{"formula": "BaAl4O7", "sg": "Pnma", "xc": "r²SCAN", "percent change of axes for 1 percent of volume (a)": 0.20, "percent change of axes for 1 percent of volume (b)": 0.43, "percent change of axes for 1 percent of volume (c)": 0.37}
{"formula": "tetragonal Mg4 O5 V1", "sg": "I4/m, no. 87", "case": "(001) surface, 4.2 Å film", "xc": "r²SCAN", "remark": "not the ground state", "computed band gap [eV]": 0.28}
{"formula": "tetragonal Ge1 Nb1 Ru4 Zn2", "sg": "P4/mmm, no. 123", "xc": "r2SCAN-L", "computed band gap [eV]": 0.00}
{"formula": "monoclinic C4H2N5O6Rb", "sg": "Pc, no. 7", "xc": "r2SCAN and r2SCAN+rVV10", "electronic permittivity": 2.73, "ionic permittivity": 1.62, "refractive index": 1.65, "birefringence": 0.182, "reflectance below the gap": 0.060, "electronic polarisability [Å³ per formula unit]": 18.4}